Computed values

hexagonal Co3 In1 Sn2 (#191); r2SCAN meta-GGA; Co 3d partial density of states at the Fermi level per eV per Co atom 0.42; In 5s partial density of states at the Fermi level per eV per In atom 0.031; In 5p partial density of states at the Fermi level per eV per In atom 0.098; Sn 5s partial density of states at the Fermi level per eV per Sn atom 0.009; Sn 5p partial density of states at the Fermi level per eV per Sn atom 0.17
W5Si3(100) [I4/mcm] on a MgPd(100) [Pm-3m] substrate; r2SCAN+rVV10; interface separation energy 3.30 J/m^2; shortest interfacial contact distance 2.28 angstrom; contact potential difference Φ(W5Si3) − Φ(MgPd) -0.146 eV
MnVF6 (P-1); r2SCAN+U; effective DOS Nv (T = 300 K) 3.9e+20 cm⁻³; separation of the two highest valence bands in the VBM spin channel 0.08 eV; energy distance to the opposite-spin VBM 2.98 eV
cubic Fe4 Ru1 Ta1 (#216); r2SCAN meta-GGA; Ta atomic magnetic moment μ(Ta) -0.47 μB; Fe atomic magnetic moment μ(Fe) 2.69 μB; Ru atomic magnetic moment μ(Ru) 1.36 μB